Calculated properties

According to DFT (r2SCAN), CaPdAl (Pbcm) has a unit cell volume of 250.2 Å³, a number of formula units Z of 4 and a volume per atom of 20.85 Å³.
At the DFT (r2SCAN) level, antiperovskite Mn<sub>3</sub>InN shows a unit cell volume (Z = 1) of 68.65 Å³ and a volume per atom of 13.73 Å³.
According to DFT (r2SCAN), CaYFe<sub>3</sub>O<sub>8</sub> (P1) has a unit cell volume (13 atoms) of 153.9 Å³.
At the DFT (PBEsol) level, ordered AlAs<sub>0.75</sub>Sb<sub>0.25</sub> (I-42m) shows a cell volume V of 390.5 Å³ and a number of atoms in the cell of 16.
At the MACE-MPA-0 (machine-learned potential) level, Hf<sub>5</sub>C<sub>2</sub>N<sub>3</sub> (C2/m) shows a volume of the unit cell of 238.1 Å³ and a number of formula units Z of 2.
At the SevenNet-l3i5 (machine-learned potential) level, TiTa<sub>2</sub>Al<sub>2</sub> (P4/mbm) shows a unit cell volume of 171.2 Å³, a number of formula units Z of 2 and a volume per atom of 17.12 Å³.
At the DFT (PBE) level, B20 NiSi (P213) shows a volume of the unit cell of 92.57 Å³ and a number of formula units Z of 4.
At the DFT (r2SCAN) level, ZrAgCu<sub>4</sub> (F-43m) shows a unit cell volume (Z = 4) of 333.5 Å³.
According to DFT (LDA), W<sub>2</sub>MoNi (P4/mmm) has a unit cell volume of 56.18 Å³, a number of atoms in the cell of 4 and a volume per atom of 14.05 Å³.
According to DFT (r2SCAN), YWN3 (Ama2) has a unit cell volume (Z = 4) of 295.9 Å³.
At the hybrid DFT (HSE06) level, GeSiC (Imm2) shows a cell volume V (Z = 4) of 170.0 Å³.
At the hybrid DFT (HSE06) level, Ta<sub>2</sub>WMo (Fm-3m) shows a unit cell volume of 265.6 Å³, a number of formula units Z of 4 and a volume per atom of 16.60 Å³.
At the vdW-DF-C09 level, Al5NP3Sb (Cm) shows a conventional cell volume of 393.8 Å³ and a number of atoms in the cell of 20.
At the PET-OMAD-S (machine-learned potential) level, Zn<sub>7</sub>Al (Fm-3m) shows a cell volume V (32 atoms) of 461.4 Å³.
At the BEEF-vdW level, UNiSb2 (P4/nmm) (remark: not the ground state) shows a unit-cell volume (Z = 2) of 178.6 Å³.
At the AM05 level, KP<sub>3</sub>O<sub>8</sub> (C2/m) shows a cell volume V (Z = 2) of 304.9 Å³.
At the DFT (r2SCAN) level, InPaO<sub>4</sub> (I4<sub>1</sub>/amd) shows a unit-cell volume of 297.8 Å³, a number of atoms in the cell of 24 and a volume per atom of 12.41 Å³.
At the MS0 level, CsRbAs<sub>2</sub>F<sub>8</sub> (C2) shows a conventional cell volume (24 atoms) of 484.6 Å³.
According to PET-OMAD-S (machine-learned potential), Mg<sub>5</sub>Zn (Amm2) has a unit cell volume (Z = 2) of 247.8 Å³ and a volume per atom of 20.65 Å³.
According to DFT (PBEsol), LiOsBi<sub>2</sub>O<sub>6</sub> (R3) has a volume of the unit cell (hexagonal axes) of 377.0 Å³ and a number of formula units Z of 3.
At the DFT (r2SCAN) level, Hg<sub>3</sub>ScHf<sub>5</sub>N<sub>5</sub> (P3m1) shows a volume of the unit cell (14 atoms) of 201.3 Å³ and a volume per atom of 14.38 Å³.
At the MACE-MPA-0 (machine-learned potential) level, V<sub>3</sub>SnO<sub>8</sub> (P2) shows a volume of the unit cell (12 atoms) of 129.9 Å³.
According to DFT (r2SCAN), ordered PbSi<sub>0.5</sub>Ge<sub>1.5</sub> (Cm) has a unit cell volume (12 atoms) of 333.6 Å³.
At the DFT (PBE) level, Cu4Co3Ni (P4/mmm) shows a volume of the unit cell of 91.28 Å³ and a number of formula units Z of 1.
According to PET-OMAD-S (machine-learned potential), AgIn<sub>3</sub>As<sub>2</sub>Te<sub>2</sub> (P-4m2) has a cell volume V of 244.9 Å³ and a number of atoms in the cell of 8.
According to DFT (r2SCAN), V4W5 (C2/m) has a unit cell volume of 263.9 Å³ and a number of formula units Z of 2.
At the DFT (r2SCAN) level, Li13Ti15C135 (Cmmm) shows a volume of the conventional unit cell of 3048 Å³, a number of atoms in the cell of 326 and a volume per atom of 9.350 Å³.
According to PET-MAD-S 1.6 (machine-learned potential), Mg<sub>2</sub>Cd<sub>3</sub>SSe<sub>4</sub> (Imm2) has a unit cell volume of 541.1 Å³ and a number of formula units Z of 2.
At the r²SCAN+rVV10 level, In<sub>2</sub>S<sub>3</sub> (P-31m) shows a volume of the conventional unit cell of 499.2 Å³ and a number of formula units Z of 4.
According to DFT (r2SCAN), Ti<sub>5</sub>Pb (P2/m) has a volume of the conventional unit cell of 109.3 Å³ and a number of atoms in the cell of 6.
According to DFT (r2SCAN), Rh<sub>16</sub>W<sub>7</sub>MoO<sub>48</sub> (Fmmm) has a cell volume V of 3102 Å³, a number of formula units Z of 4 and a volume per atom of 10.77 Å³.
According to optB88-vdW, CaCu2O3 (Pmmn) has a unit cell volume of 148.2 Å³, a number of formula units Z of 2 and a volume per atom of 12.35 Å³.